| crystal | space group | method | depth of the opposite-spin VBM below the overall VBM [eV] | width of the fully spin-polarized energy window above the CBM [eV] |
|---|---|---|---|---|
| AmO7Ta2 | C2/m | DFT-r2SCAN | 0.52 | 2.17 |
| Li2MgS4U | P2/m | DFT-r2SCAN | 1.76 | 0.88 |